First-principles data

triclinic O6RbRu3 (No. 2)
functional: r²SCAN+rVV10
largest atomic moment: 0.33 μB
magnetisation: 0.00 T

Zr2Al3 (Fdd2)
functional: PBEsol with the coupling to phonons
Sommerfeld coefficient γ: 8.47 mJ/(mol K²)

TlOCl (Pmmn)
functional: rev-vdW-DF2
calculated excess of a free layer's least direct gap over its band gap: 0.26 eV
depth of a free layer's highest filled level below the vacuum's: 7.69 eV
step in the vacuum level across a free layer: 0.00 eV
calculated excess of a free layer's band gap over the crystal's: 0.36 eV
net moment of a free layer: 0 μB per nm²

orthorhombic Li3NO3W (No. 31)
functional: r2SCAN meta-GGA
net magnetic moment: 0.00 μB/atom